{"compound": "Sc₃Mg₂Cu₃", "space_group": "Immm", "method": "DFT-r2SCAN", "reflectance at 450 nm [%]": 42, "reflectance at 550 nm [%]": 56, "reflectance at 633 nm [%]": 62, "reflectance at 650 nm [%]": 63}
{"compound": "Nb3Mo2Cu", "space_group": "P4/mmm", "method": "HISS", "calculated electronic band gap [eV]": 0.00}
{"compound": "LaAlSeS", "space_group": "Pm", "system": "-0.8% biaxial strain in the (001) plane", "method": "DFT-r2SCAN", "remark": "without LO-TO splitting", "top zone-centre optical mode [1/cm]": 328}
{"compound": "RhSn₂", "space_group": "Cmce", "system": "600 K", "method": "DFT-r2SCAN", "remark": "metallic, and in good metals electrons carry most of the heat; the lattice part leaves out scattering by electrons, so may be too high", "κ_ph ∥ a [W/m-K]": 1.8, "LTC along the b-axis [W/m-K]": 2.0, "phonon thermal conductivity parallel to c [W/m-K]": 2.0}
{"compound": "MgCr2O2(PO4)2", "space_group": "P1", "method": "r2SCAN+U", "distance to the convex hull [meV/atom]": 36, "mass per unit volume [g/cm³]": 3.52}
{"compound": "CaNi₃Ge₂", "space_group": "P6/mmm", "method": "DFT-r2SCAN", "d_NN(Ni–Ge) [angstrom]": 2.39, "d_NN(Ca–Ge) [angstrom]": 3.06}
{"compound": "Ti4SiC2", "space_group": "Cmcm", "system": "neutral Ti vacancy, site 4c at 0 0.42 0.25, Ti-rich", "method": "DFT-r2SCAN", "formation energy of the unrelaxed defect [eV]": 4.29}
{"compound": "CuMnVS₄", "space_group": "Imma", "method": "DFT-r2SCAN", "logarithmic volume derivative of the magnetic moment": 0.79, "modulus of hydrostatic compression [GPa]": 92.9}
{"compound": "BiZrO4", "space_group": "P-1", "system": "(010) surface, ending in 2 O over Bi, from the bulk band edges", "method": "DFT-r2SCAN", "surface ionization energy [eV]": 5.79}
{"compound": "SnSb₂Te₄/SnSe₂ heterobilayer", "method": "r2SCAN+rVV10", "remark": "unreliable, as it has next to no gap", "interlayer adhesion energy [meV/Å²]": 14.0, "interlayer spacing [angstrom]": 3.51, "interfacial dipole shift [eV]": -0.189}
{"compound": "LaMoO₅", "space_group": "P2₁/c", "method": "DFT-r2SCAN", "average QTAIM charge of La [e]": 2.27, "average QTAIM charge of Mo [e]": 2.75, "average QTAIM charge of O [e]": -1.00}
{"compound": "Na₃CuSb₃", "space_group": "C2/m", "method": "r2SCAN+rVV10", "d_NN(Cu–Sb) [angstrom]": 2.60, "first-neighbor distance r(Sb–Sb) [angstrom]": 2.84, "d_NN(Na–Sb) [angstrom]": 3.11}